CuAlTe2 (Pm) by rev-vdW-DF2 => min. optical phonon freq. at Γ (imag. as negative) 21.04 1/cm